{"compound": "Ag11CuAl12Se12S12", "space_group": "P1, no. 1", "method": "HSEsol", "net moment per formula unit [μB]": 0.00}